r²SCAN predicts that Th2CoNi9 (Immm) has a shear modulus of 64 GPa and an elastic modulus (E) of 171 GPa.